Simulation summary

SbAs2P (space group Pm)
functional: r²SCAN+rVV10
molar heat capacity at constant volume at 50 K: 35.6 J/(mol K)
molar heat capacity at constant volume at 100 K: 63.6 J/(mol K)
molar heat capacity at constant volume at 200 K: 86.4 J/(mol K)
molar heat capacity at constant volume at 298 K: 93.2 J/(mol K)
molar heat capacity at constant volume at 600 K: 98.0 J/(mol K)
molar heat capacity at constant volume at 1000 K: 99.2 J/(mol K)

F₁₂KLi₄Pd₃ (space group Im3̄)
functional: r2SCAN meta-GGA
molar heat capacity at constant volume at 50 K: 66 J/(mol K)
molar heat capacity at constant volume at 100 K: 192 J/(mol K)
molar heat capacity at constant volume at 200 K: 356 J/(mol K)
molar heat capacity at constant volume at 298 K: 422 J/(mol K)
molar heat capacity at constant volume at 600 K: 478 J/(mol K)
molar heat capacity at constant volume at 1000 K: 490 J/(mol K)

YPSe3S (space group P-1)
functional: r²SCAN+rVV10
molar heat capacity at constant volume at 50 K: 48.0 J/(mol K)
molar heat capacity at constant volume at 100 K: 88.8 J/(mol K)
molar heat capacity at constant volume at 200 K: 123.0 J/(mol K)
molar heat capacity at constant volume at 298 K: 135.6 J/(mol K)
molar heat capacity at constant volume at 600 K: 145.8 J/(mol K)
molar heat capacity at constant volume at 1000 K: 148.2 J/(mol K)

BOYS (Sr3Y(BO3)3) (space group R3̄)
functional: r2SCAN meta-GGA
molar heat capacity at constant volume at 50 K: 59 J/(mol K)
molar heat capacity at constant volume at 100 K: 141 J/(mol K)
molar heat capacity at constant volume at 200 K: 226 J/(mol K)
molar heat capacity at constant volume at 298 K: 274 J/(mol K)
molar heat capacity at constant volume at 600 K: 346 J/(mol K)
molar heat capacity at constant volume at 1000 K: 376 J/(mol K)

ScB2C2 (space group Pbam)
functional: r2SCAN meta-GGA
molar heat capacity at constant volume at 50 K: 2.5 J/(mol K)
molar heat capacity at constant volume at 100 K: 15.5 J/(mol K)
molar heat capacity at constant volume at 200 K: 43.5 J/(mol K)
molar heat capacity at constant volume at 298 K: 65.5 J/(mol K)
molar heat capacity at constant volume at 600 K: 100.5 J/(mol K)
molar heat capacity at constant volume at 1000 K: 114.5 J/(mol K)

Mn₂NdO₅ (space group Pbam)
functional: r²SCAN+U
molar heat capacity at constant volume at 50 K: 15.2 J/(mol K)
molar heat capacity at constant volume at 100 K: 49.6 J/(mol K)
molar heat capacity at constant volume at 200 K: 112.8 J/(mol K)
molar heat capacity at constant volume at 298 K: 148.8 J/(mol K)
molar heat capacity at constant volume at 600 K: 184.0 J/(mol K)
molar heat capacity at constant volume at 1000 K: 193.6 J/(mol K)

CoMn₃O₈ (space group R3̄m)
functional: r²SCAN+U+rVV10
molar heat capacity at constant volume at 50 K: 16 J/(mol K)
molar heat capacity at constant volume at 100 K: 49 J/(mol K)
molar heat capacity at constant volume at 200 K: 140 J/(mol K)
molar heat capacity at constant volume at 298 K: 203 J/(mol K)
molar heat capacity at constant volume at 600 K: 270 J/(mol K)
molar heat capacity at constant volume at 1000 K: 288 J/(mol K)

L12 Pd₃Sc (space group Pm3̄m)
functional: r2SCAN meta-GGA
molar heat capacity at constant volume at 50 K: 32.0 J/(mol K)
molar heat capacity at constant volume at 100 K: 69.6 J/(mol K)
molar heat capacity at constant volume at 200 K: 90.4 J/(mol K)
molar heat capacity at constant volume at 298 K: 95.6 J/(mol K)
molar heat capacity at constant volume at 600 K: 98.8 J/(mol K)
molar heat capacity at constant volume at 1000 K: 99.2 J/(mol K)

β-C₂CuRb
functional: r2SCAN meta-GGA
molar heat capacity at constant volume at 50 K: 34.0 J/(mol K)
molar heat capacity at constant volume at 100 K: 51.2 J/(mol K)
molar heat capacity at constant volume at 200 K: 70.4 J/(mol K)
molar heat capacity at constant volume at 298 K: 79.6 J/(mol K)
molar heat capacity at constant volume at 600 K: 89.6 J/(mol K)
molar heat capacity at constant volume at 1000 K: 94.4 J/(mol K)

AlCa₂MnSe₅ (space group Cmc2₁)
functional: r2SCAN meta-GGA
molar heat capacity at constant volume at 50 K: 79.2 J/(mol K)
molar heat capacity at constant volume at 100 K: 151.2 J/(mol K)
molar heat capacity at constant volume at 200 K: 198.9 J/(mol K)
molar heat capacity at constant volume at 298 K: 211.5 J/(mol K)
molar heat capacity at constant volume at 600 K: 221.4 J/(mol K)
molar heat capacity at constant volume at 1000 K: 223.2 J/(mol K)

Mn₃O₈Zn₂ (space group P6₃mc)
functional: r²SCAN+U
molar heat capacity at constant volume at 50 K: 21 J/(mol K)
molar heat capacity at constant volume at 100 K: 74 J/(mol K)
molar heat capacity at constant volume at 200 K: 173 J/(mol K)
molar heat capacity at constant volume at 298 K: 233 J/(mol K)
molar heat capacity at constant volume at 600 K: 296 J/(mol K)
molar heat capacity at constant volume at 1000 K: 313 J/(mol K)

Br₆CeFr₂Li (space group Fm3̄m)
functional: r²SCAN+U
molar heat capacity at constant volume at 50 K: 162 J/(mol K)
molar heat capacity at constant volume at 100 K: 214 J/(mol K)
molar heat capacity at constant volume at 200 K: 239 J/(mol K)
molar heat capacity at constant volume at 298 K: 245 J/(mol K)
molar heat capacity at constant volume at 600 K: 248 J/(mol K)
molar heat capacity at constant volume at 1000 K: 249 J/(mol K)

bismuth orthoborate (BiBO3) (space group P2₁/c)
functional: r2SCAN meta-GGA
molar heat capacity at constant volume at 50 K: 21.5 J/(mol K)
molar heat capacity at constant volume at 100 K: 43.5 J/(mol K)
molar heat capacity at constant volume at 200 K: 68.5 J/(mol K)
molar heat capacity at constant volume at 298 K: 84.0 J/(mol K)
molar heat capacity at constant volume at 600 K: 107.5 J/(mol K)
molar heat capacity at constant volume at 1000 K: 117.5 J/(mol K)

MoO2 (space group R3m)
functional: r²SCAN+U+rVV10
molar heat capacity at constant volume at 50 K: 3.9 J/(mol K)
molar heat capacity at constant volume at 100 K: 12.6 J/(mol K)
molar heat capacity at constant volume at 200 K: 35.1 J/(mol K)
molar heat capacity at constant volume at 298 K: 50.4 J/(mol K)
molar heat capacity at constant volume at 600 K: 67.2 J/(mol K)
molar heat capacity at constant volume at 1000 K: 72.0 J/(mol K)
lab value: MoO2 (P21/c): heat capacity 55.98 J/(mol K) (298 K)

Ga₄MnS₈Zn (space group C2)
functional: r2SCAN meta-GGA
molar heat capacity at constant volume at 50 K: 77 J/(mol K)
molar heat capacity at constant volume at 100 K: 171 J/(mol K)
molar heat capacity at constant volume at 200 K: 274 J/(mol K)
molar heat capacity at constant volume at 298 K: 311 J/(mol K)
molar heat capacity at constant volume at 600 K: 339 J/(mol K)
molar heat capacity at constant volume at 1000 K: 346 J/(mol K)

Mo₃V (space group Fm3̄m)
functional: r2SCAN meta-GGA
molar heat capacity at constant volume at 50 K: 12.4 J/(mol K)
molar heat capacity at constant volume at 100 K: 48.8 J/(mol K)
molar heat capacity at constant volume at 200 K: 81.6 J/(mol K)
molar heat capacity at constant volume at 298 K: 91.2 J/(mol K)
molar heat capacity at constant volume at 600 K: 97.6 J/(mol K)
molar heat capacity at constant volume at 1000 K: 98.8 J/(mol K)